Calculated properties

Task: estimate the PBEsol result for Sc₂Mn₃Fe intermetallic (P6₃/mmc).
Answer: cell volume 159.2 Å³, number of atoms in the cell 12 and volume per atom 13.27 Å³

Q: What does MACE-MPA-0 (machine-learned potential) give for ScTaO₄ (scandium tantalate) (I4₁/a)?
A: The unit cell volume (Z = 4) is 269.6 Å³ and the volume per atom is 11.23 Å³.

Q: What does r2SCAN give for Ga₁₀As₁₃I₃ (Pm-3)?
A: The volume of the conventional unit cell (52 atoms) is 1233 Å³.

Q: What does r²SCAN+rVV10 give for V₂Mo₃O₁₄ (vanadium molybdenum oxide) (C2)?
A: The unit-cell volume (38 atoms) is 532.8 Å³.

Task: estimate the r²SCAN+rVV10 result for Rb₂Li₂NpTe₄ (rubidium lithium neptunium telluride) (C2/m).
Answer: volume of the unit cell 598.0 Å³ and number of formula units Z 2

Task: estimate the LDA result for MgB₂TiO₆ (R-3).
Answer: unit cell volume (hexagonal axes) 267.0 Å³, number of atoms in the cell 30 and volume per atom 8.899 Å³

Task: estimate the r²SCAN+rVV10 result for ZrPCl (Pmmn).
Answer: unit cell volume 142.6 Å³ and number of formula units Z 2

Task: estimate the PET-OMAD-S (machine-learned potential) result for HfPt intermetallic (P4/nmm).
Answer: unit cell volume 72.65 Å³ and number of formula units Z 2

Q: What does r²SCAN+U give for TlCrF₄ (thallium chromium fluoride) (C2/c)?
A: The unit cell volume is 350.2 Å³ and the number of formula units Z is 4.

Task: estimate the PBE result for CsTaB2O6 (Pmn21).
Answer: unit cell volume (20 atoms) 301.4 Å³

Task: estimate the PET-OMat-S (machine-learned potential) result for anti-CdCl2-type cesium oxide.
Answer: cell volume V (hexagonal axes) 328.3 Å³ and number of formula units Z 3

Task: estimate the ADP (force field) result for TaCu intermetallic (R-3m) (remark: doubtful: it relaxed to a cell whose proportions differ from the given one's by over 8%).
Answer: volume of the unit cell (hexagonal axes, 6 atoms) 96.19 Å³

Q: What does vdW-DF-cx give for RbVN₂ (rubidium vanadium nitride) (I-42d)?
A: The cell volume (Z = 4) is 272.4 Å³ and the volume per atom is 17.03 Å³.

Q: What does PBEsol give for Ba₂CaS₃ (barium calcium sulfide) (Immm)?
A: The unit cell volume (Z = 2) is 343.7 Å³ and the volume per atom is 28.64 Å³.

Q: What does r2SCAN give for Ta₅Zr₂ intermetallic (I4/mmm)?
A: The volume of the unit cell is 273.3 Å³ and the number of formula units Z is 2.

Q: What does r2SCAN give for LuNiC₂ (lutetium nickel carbide) (Amm2)?
A: The unit-cell volume (8 atoms) is 91.36 Å³ and the volume per atom is 11.42 Å³.

Task: estimate the SevenNet-0 (machine-learned potential) result for Hf₂PdSi₂ (hafnium palladium silicide) (Immm).
Answer: volume of the unit cell 167.1 Å³, number of atoms in the cell 10 and volume per atom 16.71 Å³

Task: estimate the r²SCAN+U result for Cu₃ZnFe₈O₁₆ (copper zinc iron oxide) (P1).
Answer: cell volume V (Z = 1) 297.9 Å³

Q: What does r²SCAN+D3(BJ)-ATM give for CS14 (R-3m)?
A: The volume of the conventional unit cell (hexagonal axes, 45 atoms) is 1162 Å³.

Q: What does r2SCAN give for ZrTi₂Sb (zirconium titanium antimonide) (Cmcm)?
A: The conventional cell volume (16 atoms) is 320.0 Å³ and the volume per atom is 20.00 Å³.

Q: What does PET-OMat-S (machine-learned potential) give for TiTaAg2 (P2/m)?
A: The cell volume V (4 atoms) is 70.00 Å³.

Q: What does SevenNet-0 (machine-learned potential) give for NbN (P-62m)?
A: The volume of the unit cell is 70.58 Å³ and the number of formula units Z is 3.

Task: estimate the r2SCAN result for BeCs₂SiH₆ (P3m1).
Answer: cell volume V 211.9 Å³, number of formula units Z 1 and volume per atom 21.19 Å³

Q: What does PBEsol give for ZnTiF₆ (zinc hexafluorotitanate) (P-1)?
A: The unit cell volume is 110.4 Å³ and the number of atoms in the cell is 8.